Calculated properties

TiWRh$_{6}$ in P$\bar{6}$m2, hexagonal / r2SCAN / Im ε$_{inter}$ at ħω = 3 eV: 36 / Im ε$_{inter}$ at ħω = 5 eV: 9.1
Co$_{4}$Ni$_{4}$Ir in I4/mmm, tetragonal / r2SCAN / Im ε$_{inter}$ at ħω = 3 eV: 15 / Im ε$_{inter}$ at ħω = 5 eV: 4.7